Formula  Space group  System  Functional  Remark  Result
Ag2Al2SeS3  C2, monoclinic  substitutional N on the S site, Wyckoff site 2b, x = 0, y = 0.72, z = 0.5  r²SCAN with HSE06 band edges  -  unpaired-electron count n_unp at a net charge of 0 1; unpaired-electron count n_unp at a net charge of -1 0.00
LaSbS2Br2  P21/c  S vacancy, site 4e at 0.16 0.07 0.81  r²SCAN+rVV10 with HSE06 band edges  further charges may be stable  unpaired-electron count n_unp at a net charge of +2 0.00; unpaired-electron count n_unp at a net charge of +1 1; unpaired-electron count n_unp at a net charge of 0 0.00
BeCN2  I-4m2, tetragonal  H in an interstitial position  r²SCAN with HSE06 band edges  -  unpaired-electron count n_unp at a net charge of +1 0.00; unpaired-electron count n_unp at a net charge of 0 1; unpaired-electron count n_unp at a net charge of -1 0.00
KNa2YSi6O15  Imma, orthorhombic  substitutional Al on the Si site, 16j site at (0.17, 0.15, 0.47)  r²SCAN with HSE06 band edges  -  unpaired-electron count n_unp at a net charge of 0 1; unpaired-electron count n_unp at a net charge of -1 0.00
cadmium sulfide (CdS)  P63mc, hexagonal  substitutional P on the S site, Wyckoff site 2b, x = 1/3, y = 2/3, z = 0.96  r²SCAN+rVV10 with HSE06 band edges  -  unpaired-electron count n_unp at a net charge of +2 1; unpaired-electron count n_unp at a net charge of +1 0.00; unpaired-electron count n_unp at a net charge of 0 1; unpaired-electron count n_unp at a net charge of -1 0.00
cadmium beryllium selenide (CdBe2Se3)  Fdd2, orthorhombic  Se antisite on the Cd site  r²SCAN with HSE06 band edges  further charges may be stable  unpaired-electron count n_unp at a net charge of +2 0.00; unpaired-electron count n_unp at a net charge of +1 1; unpaired-electron count n_unp at a net charge of 0 0.00; unpaired-electron count n_unp at a net charge of -2 0.00
cesium terbium zinc selenide (CsTbZnSe3)  Cmcm, orthorhombic  Zn vacancy  r²SCAN+rVV10 with HSE06 band edges  -  unpaired-electron count n_unp at a net charge of +2 0.00; unpaired-electron count n_unp at a net charge of 0 0.00; unpaired-electron count n_unp at a net charge of -1 1; unpaired-electron count n_unp at a net charge of -2 0.00
La2Ti2SiO9  C2/m, monoclinic  Si vacancy  r²SCAN with HSE06 band edges  -  unpaired-electron count n_unp at a net charge of -2 0.00; unpaired-electron count n_unp at a net charge of -4 0.00
Te2SO7  Pmn21, orthorhombic  substitutional vanadium on the Te site  r²SCAN+rVV10 with HSE06 band edges  further charges may be stable  unpaired-electron count n_unp at a net charge of +1 0.00; unpaired-electron count n_unp at a net charge of 0 1; unpaired-electron count n_unp at a net charge of -1 2
black ZnP2  -  substitutional C on the P site, 4e site (0.08, 0.74, 0.89)  r²SCAN with HSE06 band edges  -  unpaired-electron count n_unp at a net charge of 0 1; unpaired-electron count n_unp at a net charge of -1 0.00
ZnGa3ON3  P1, triclinic  substitutional Mg on the Ga site, 1a position with (x, y, z) = (0.15, 0.32, 0.76)  r²SCAN with HSE06 band edges  further charges may be stable  unpaired-electron count n_unp at a net charge of 0 1; unpaired-electron count n_unp at a net charge of -1 0.00
strontium scandium aluminum oxide (Sr6Sc2Al4O15)  C2, monoclinic  substitutional Mg on the Sc site  r²SCAN with HSE06 band edges  -  unpaired-electron count n_unp at a net charge of +1 0.00; unpaired-electron count n_unp at a net charge of 0 1; unpaired-electron count n_unp at a net charge of -1 0.00
terbium copper antimonide (Tb3Cu3Sb4)  I-43d, cubic  substitutional O on the Sb site  r²SCAN with HSE06 band edges  -  unpaired-electron count n_unp at a net charge of +1 0.00; unpaired-electron count n_unp at a net charge of 0 1
P-Cu2MoS4  -  S vacancy  r²SCAN+rVV10 with HSE06 band edges  -  unpaired-electron count n_unp at a net charge of +1 1; unpaired-electron count n_unp at a net charge of 0 0.00
mercury cadmium sulfide (HgCdS2)  Pmn21, orthorhombic  S antisite on the Cd site  r²SCAN+rVV10 with HSE06 band edges  further charges may be stable  unpaired-electron count n_unp at a net charge of +2 0.00; unpaired-electron count n_unp at a net charge of +1 1; unpaired-electron count n_unp at a net charge of 0 0.00
AgGaGeS4  I-4  Sr on Ag's site  r²SCAN with HSE06 band edges  -  unpaired-electron count n_unp at a net charge of +1 0.00; unpaired-electron count n_unp at a net charge of 0 1; unpaired-electron count n_unp at a net charge of -1 0.00; unpaired-electron count n_unp at a net charge of -3 0.00
strontium titanium nitride (Sr5Ti2N6)  C2/c, monoclinic  Ti interstitial  r²SCAN with HSE06 band edges  further charges may be stable  unpaired-electron count n_unp at a net charge of +4 0.00; unpaired-electron count n_unp at a net charge of +3 1; unpaired-electron count n_unp at a net charge of +1 1; unpaired-electron count n_unp at a net charge of 0 2
BeAl2SiN4  I-42m, tetragonal  Be antisite on the Al site  r²SCAN with HSE06 band edges  further charges may be stable  unpaired-electron count n_unp at a net charge of 0 1; unpaired-electron count n_unp at a net charge of -1 0.00
Na2UO2(P2O7)  Pna21  interstitial O  r²SCAN with HSE06 band edges  -  unpaired-electron count n_unp at a net charge of +1 1; unpaired-electron count n_unp at a net charge of 0 0.00; unpaired-electron count n_unp at a net charge of -2 0.00
Ba2LaTaO6  C2/m  Ba vacancy  r²SCAN with HSE06 band edges  further charges may be stable  unpaired-electron count n_unp at a net charge of +2 0.00; unpaired-electron count n_unp at a net charge of -1 1; unpaired-electron count n_unp at a net charge of -2 0.00
lanthanum tungsten oxide (La6WO12)  R-3, rhombohedral  substitutional Mg on the La site  r²SCAN with HSE06 band edges  -  unpaired-electron count n_unp at a net charge of +2 1; unpaired-electron count n_unp at a net charge of +1 0.00; unpaired-electron count n_unp at a net charge of -1 0.00
Ge  -  substitutional In  r²SCAN with HSE06 band edges  -  unpaired-electron count n_unp at a net charge of 0 1; unpaired-electron count n_unp at a net charge of -1 0.00
wurtzite AlN  P63mc  Ag on Al's site  r²SCAN with HSE06 band edges  -  unpaired-electron count n_unp at a net charge of +1 3; unpaired-electron count n_unp at a net charge of 0 2; unpaired-electron count n_unp at a net charge of -1 1; unpaired-electron count n_unp at a net charge of -2 0.00
HTeO3  Pna21, orthorhombic  substitutional F on the O site, 4a position with (x, y, z) = (0.05, 0.55, 0.41)  r²SCAN+rVV10 with HSE06 band edges  -  unpaired-electron count n_unp at a net charge of +1 0.00; unpaired-electron count n_unp at a net charge of 0 1; unpaired-electron count n_unp at a net charge of -1 0.00
bixbyite Sc2O3  -  substitutional Si on the O site  r²SCAN with HSE06 band edges  further charges may be stable  unpaired-electron count n_unp at a net charge of +4 0.00; unpaired-electron count n_unp at a net charge of +3 1; unpaired-electron count n_unp at a net charge of 0 0.00; unpaired-electron count n_unp at a net charge of -1 1; unpaired-electron count n_unp at a net charge of -2 0.00
3R-YCuO2  -  Cu interstitial  r²SCAN with HSE06 band edges  -  unpaired-electron count n_unp at a net charge of +1 0.00; unpaired-electron count n_unp at a net charge of 0 1; unpaired-electron count n_unp at a net charge of -1 0.00
MgSb2O4  P42/mbc, tetragonal  substitutional Ni on the Mg site  r²SCAN with HSE06 band edges  -  unpaired-electron count n_unp at a net charge of +1 1; unpaired-electron count n_unp at a net charge of 0 2
Mg5SeS4  I4/mmm  S vacancy, site 4e at 0 0 0.1  r²SCAN with HSE06 band edges  further charges may be stable  unpaired-electron count n_unp at a net charge of +2 0.00; unpaired-electron count n_unp at a net charge of +1 1; unpaired-electron count n_unp at a net charge of 0 0.00
sulvanite Cu3NbTe4  -  substitutional W on the Nb site  r²SCAN+rVV10 with HSE06 band edges  further charges may be stable  unpaired-electron count n_unp at a net charge of +1 0.00; unpaired-electron count n_unp at a net charge of 0 1
delafossite CuScO2  R-3m, rhombohedral  substitutional N on the O site  r²SCAN with HSE06 band edges  further charges may be stable  unpaired-electron count n_unp at a net charge of 0 1; unpaired-electron count n_unp at a net charge of -1 0.00
Ba3P6O6N8  P-3, trigonal  N vacancy, Wyckoff position 6g (0.02, 0.33, 0.4)  r²SCAN with HSE06 band edges  further charges may be stable  unpaired-electron count n_unp at a net charge of +1 0.00; unpaired-electron count n_unp at a net charge of 0 1; unpaired-electron count n_unp at a net charge of -1 0.00; unpaired-electron count n_unp at a net charge of -2 1; unpaired-electron count n_unp at a net charge of -3 0.00
zincblende AlP  -  Al antisite on the P site  r²SCAN with HSE06 band edges  further charges may be stable  unpaired-electron count n_unp at a net charge of +4 0.00; unpaired-electron count n_unp at a net charge of +1 1; unpaired-electron count n_unp at a net charge of -1 1